Computed values

Ba2SrCaTi4O12 (space group I4mm) by r2SCAN+rVV10 -> cell volume V 487.9 Å³, number of atoms in the cell 40, volume per atom 12.20 Å³
UCu2Si2 (space group I4/mmm) by optB88-vdW -> cell volume V (Z = 2) 158.7 Å³, volume per atom 15.87 Å³
Rh6IrZn (space group C2/m) by r2SCAN -> cell volume V (16 atoms) 219.7 Å³
HfZrN (space group P3m1) by PBEsol -> cell volume V (3 atoms) 46.78 Å³
Al4AsN3 (space group P-43m) by PBE -> cell volume V (8 atoms) 106.4 Å³
MgGa2 (space group P-62m) by PBEsol -> cell volume V 111.1 Å³, number of formula units Z 2
SrPdP (space group P-6m2) by PBEsol -> cell volume V 64.31 Å³, number of formula units Z 1, volume per atom 21.44 Å³
Mg5ZnTe6 (space group P-31m) by PBEsol -> cell volume V (12 atoms) 303.7 Å³
PS (space group P-3m1) by LDA (remark: doubtful: it relaxed to a cell whose proportions differ from the given one's by over 8%) -> cell volume V 202.0 Å³, number of atoms in the cell 12, volume per atom 16.84 Å³
V4Cr3 (space group Cm) by r2SCAN -> cell volume V (14 atoms) 172.6 Å³
Lu6V6Cu16Al (space group I4/mmm) by PBE -> cell volume V 918.7 Å³, number of formula units Z 2
Zn3In2O6 (space group R3m) by r2SCAN -> cell volume V (hexagonal axes) 419.8 Å³, number of atoms in the cell 33, volume per atom 12.72 Å³
V4TaIr5 (space group P4/mmm) by r2SCAN -> cell volume V (10 atoms) 141.3 Å³
Hf8C2N3 (space group C2/m) by PET-OMat-S (machine-learned potential) -> cell volume V (Z = 2) 381.3 Å³, volume per atom 14.66 Å³
Ba2LaNbO6 (space group C2/m) by r2SCAN -> cell volume V 323.2 Å³, number of formula units Z 2, volume per atom 16.16 Å³
Heusler Fe2TiAl by r2SCAN -> cell volume V (16 atoms) 193.8 Å³
InGa3Al2N6 (space group P-4m2) by MACE-MPA-0 (machine-learned potential) -> cell volume V 143.4 Å³, number of formula units Z 1
B2 NiAl (space group Pm-3m) by PBE -> cell volume V 24.23 Å³, number of formula units Z 1
silicon diselenide (SiSe2) (space group Ibam) by r2SCAN+rVV10 (remark: doubtful: it relaxed to a cell whose proportions differ from the given one's by over 8%) -> cell volume V 335.6 Å³, number of formula units Z 4
ZnVO3 (space group Cmcm) by r2SCAN -> cell volume V (Z = 4) 278.1 Å³
LiGdTi2O6 (space group Cmc21) by r2SCAN -> cell volume V 454.0 Å³, number of atoms in the cell 40, volume per atom 11.35 Å³
Ga2SeS (space group R3m) by SCAN+rVV10 (remark: doubtful: it relaxed to a cell whose proportions differ from the given one's by over 8%) -> cell volume V (hexagonal axes) 253.1 Å³, number of formula units Z 3
tetragonal rutile tin dioxide by PBE -> cell volume V (Z = 2) 74.92 Å³, volume per atom 12.49 Å³
α-Sn (space group Fd-3m) by r2SCAN -> cell volume V 282.9 Å³, number of atoms in the cell 8